Calculated properties

At the HSE06 level, a C–Mg defect pair (C_O–Mg_Zr) in monoclinic zirconium dioxide (space group P2₁/c) (remark: the host may rearrange around C_O–Mg_Zr(+6); C_O–Mg_Zr(+6) may not be converged; shallow levels aren't counted) shows a highest stable charge of 6 e.
According to HSE06, a Sc substitutional on Si next to a vanadium substitutional on Si in 4H-silicon carbide (space group P6₃mc) (remark: shallow levels aren't counted) has a highest stable charge of 1 e and a lowest stable charge of -2 e.
According to HSE06, a Sn–W defect pair (Sn_Hf–W_Hf) in baddeleyite-type hafnia (remark: shallow levels aren't counted) has a highest stable charge of 2 e and a lowest stable charge of -3 e.
According to HSE06, C on Si's site next to Mg on Si's site in alpha-quartz SiO2 (space group P3221) (remark: C_Si–Mg_Si(+2) can rearrange into a lower defect; the host may rearrange around C_Si–Mg_Si(+2); C_Si–Mg_Si can rearrange into a lower defect; shallow levels aren't counted) has a highest stable charge of 2 e.